Simulation summary

Q: What does r2SCAN meta-GGA give for Sc2GaN in R-3m?
A: The superconducting gap Δ is 0.17 meV, the relative width of the superconducting gap distribution is 130 %, the λ_L is 53 nm, the superconducting coherence length is 410 nm, the renormalized Sommerfeld coefficient γ_0(1 + λ_ep) is 7.0 mJ/(K² mol of formula units) and the density of states at the Fermi level for both spins is 0.49 per eV per atom.